CaLiAs (P-6m2)
functional: DFT (LDA)
volume of the unit cell: 60.57 Å³
number of atoms in the cell: 3
volume per atom: 20.19 Å³

MgCdZnSnS4 (I-4)
functional: PET-OMat-S (machine-learned potential)
volume of the unit cell (16 atoms): 408.2 Å³
volume per atom: 25.51 Å³